DFT results

At the DFT (r2SCAN) level, ScRh6As4 (space group P-6m2) shows an elastic constant (C11) of 298 GPa, an elastic constant (C12) of 149 GPa, an elastic constant (C13) of 156 GPa, an elastic constant (C33) of 264 GPa and an elastic constant (C44) of 43.6 GPa.

At the r2SCAN+rVV10 level, amorphous HZO (Hf:Zr = 66:34) (remark: a learned potential made the glass) shows a harmonic heat capacity (100 K) of 0.129 J/(g K), a harmonic heat capacity (150 K) of 0.195 J/(g K), a harmonic heat capacity (200 K) of 0.247 J/(g K), a harmonic heat capacity (250 K) of 0.286 J/(g K), a harmonic heat capacity (300 K) of 0.314 J/(g K) and a harmonic heat capacity (400 K) of 0.350 J/(g K).

According to DFT-PBEsol, Ba4SrO5 (space group I4/m) has a volume of 19.9 Å³ per atom.

At the DFT (r2SCAN) level, Ti3SnO (space group Pm-3m) shows a sizes of spin moments (with spin-orbit coupling, Ti) of 0.66 μB and a net spin moment (with spin-orbit coupling) of 3.42 μB per formula unit.